Calculated properties

hexagonal Mg3Pt (space group P6_3/mmc, No. 194) was studied in r2SCAN, where its unit-cell volume equals 151.4 Å³, its number of atoms in the cell equals 8 and its volume per atom equals 18.92 Å³.